Calculated properties

According to a learned potential, quasi-harmonic to first order, on a structure that the potential relaxed and DFT didn't, BaAlSi5O2N7 [P1] has a mean linear thermal expansion at 300 K by a learned potential of 1.1 10⁻⁶/K, a mean linear thermal expansion from 300 to 1000 K by a learned potential of 2.5 10⁻⁶/K, a mean Grüneisen parameter at 300 K by a learned potential of 0.27 and a thermal pressure coefficient at 300 K by a learned potential of 0.53 MPa/K.